Calculated properties

compound, space group, system, functional, remark, result, measured
Ag₂GaBSe₄, I4̄, -, r2SCAN, -, C11 93.5 GPa; C12 56.4 GPa; C13 55.7 GPa; C33 74.1 GPa; C44 11.0 GPa; C66 29.5 GPa, -
Nb₃W₂Si₃C(1 3 0) surface, C2/m, -, r2SCAN+rVV10, -, surface formation energy 2.6 J/m2, -
Sr₄NiFe₃O₁₂ (strontium nickel iron oxide), Im3̄m, -, r2SCAN+U, -, volume per atom 11 Å³ per atom, -
Y10IrAl3, P63/mmc, "(0001) surface, ending in half a plane of Y over 3 Y", r2SCAN, -, mean of the two principal surface stresses (tension positive) 0.5 N/m, -
AgSe₂Cl, P2₁/c, -, r2SCAN+rVV10 shifted to the HSE06 gap, -, calculated absorption onset energy minus bandgap 0.17 eV; direct optical absorption onset E_onset at 10 μm⁻¹ 2.75 eV; α_direct at λ = 589 nm 0.00 per μm; ideal PCE at 0.5 μm absorber thickness (direct transitions only) 13.0 %, -
monoclinic CdTeO₃, -, -, r2SCAN, -, mean Cd Bader volume 14.8 Å^3; mean Te Bader volume 18.8 Å^3; mean O Bader volume 14.1 Å^3, -
CsGdCdSe3, Cmcm, -, BLYP, -, calculated Eg 1.2 eV, "band gap = 2.54 eV (single crystal, (001) face)"
intermetallic Ag₂Al, P2₁/m, -, r2SCAN, -, "number of 4d electrons per silver atom in filled states 9.8; silver 4d band centre (filled states only, Fermi level at zero) -5.43 eV; number of 3p electrons per aluminum atom in filled states 2.5; aluminum 3p band centre (filled states only, Fermi level at zero) -3.84 eV", -
Al₂CrS₄ (aluminum chromium sulfide), P1̄, -, r2SCAN, -, maximum sphere-projected spin moment 3.37 μ_B, -
intermetallic FePd₂Pt₉, P4/mmm, -, r2SCAN, -, average partial charge on iron by Bader partitioning 1.07 e; average partial charge on palladium by Bader partitioning 0.17 e; average partial charge on platinum by Bader partitioning -0.16 e, -
intermetallic MgPt₆Ga, P4/mmm, -, HSE06, -, lowest q = 0 optical phonon frequency ν_opt (minus sign if imaginary) 72.97 cm-1, -
Cs4BiAsSb4, Fmm2, -, r2SCAN+SOC, doubtful: it includes the strain energy of another functional's geometry, formation energy per atom -0.5 eV/atom, -